Calculated properties

tetragonal AuI in P4_2/ncm by vdW-DF-cx -> unit cell volume 248.1 Å³, number of formula units Z 4, volume per atom 31.01 Å³
B2 AlPt in Pm-3m by r2SCAN -> unit cell volume (Z = 1) 28.83 Å³
orthorhombic C3Ti2Zr in Immm by r²SCAN+SOC -> unit cell volume 134.0 Å³, number of formula units Z 2
CsGa7 in R-3m by r²SCAN+rVV10 -> unit cell volume (hexagonal axes, 48 atoms) 1084 Å³, volume per atom 22.58 Å³